Calculated properties

La2Ni15Au2 (R-3m) was studied in r²SCAN, where its volume of the conventional unit cell (hexagonal axes, Z = 3) equals 767.2 Å³.